Formula	Space group	Functional	Result
V<sub>3</sub>Tl<sub>2</sub>O<sub>8</sub>	P4bm	PBE+U	conventional cell volume 468.0 Å³; number of formula units Z 2
beta-ZrNCl	-	r2SCAN+D4	conventional cell volume (hexagonal axes, 18 atoms) 315.2 Å³; volume per atom 17.51 Å³